Computed values

rhombohedral TaTi₂B₆ [R3̄m]
functional: r2SCAN meta-GGA
net magnetization: 0.00 μB/atom

monoclinic TiAg₂SrF₈ [P2/m]
functional: r2SCAN meta-GGA
principal EFG component Vzz at the Ti site: 4.63 ×10²¹ V/m²
asymmetry parameter of the electric field gradient at Ti: 0.50
magnitude of the Ti quadrupole coupling constant: 27.7 MHz
highest NQR transition frequency for Ti: 5.77 MHz

ScNbPd2Sn2 [Pmn21]
functional: r2SCAN meta-GGA
mh* along a: 0.46 m_0
hole effective mass along [001]: 1.1 m_0
b-axis hole mass mh,b: 4.0 m_0

tetragonal BaIrGeBi [P4/nmm]
functional: r²SCAN+rVV10
L* (CIELAB colour): 76
a* coordinate in CIELAB color space: 1
b* coordinate in CIELAB colour space: 8
C* (CIELAB color): 8

tetragonal Cu₂CaO₂ [I4₁/amd]
functional: r2SCAN meta-GGA
in-plane electron effective mass m*ab: 0.24 m_0
electron m* (∥ c): 0.39 m_0

cubic SnFe₄Sc [F4̄3m]
functional: r²SCAN with spin–orbit coupling
orbital moment per Sc atom (M ∥ a): -0.004 Bohr magnetons
orbital moment per Fe atom (M ∥ a): 0.044 Bohr magnetons
orbital moment per Sn atom (M ∥ a): 0.003 Bohr magnetons

HfNbSe2Te2 [Cm]
functional: HSE06+D3(BJ)
near-Fermi-level density of states (DOS, window half-width ≈ 0.2 eV): 0.391 states/eV per atom

trigonal Sn₈InBa₃ [P3m1]
functional: r2SCAN meta-GGA
average Bader volume per Ba atom: 29.3 Å³
average Bader volume per In atom: 33.1 Å³
average Bader volume per Sn atom: 32.7 Å³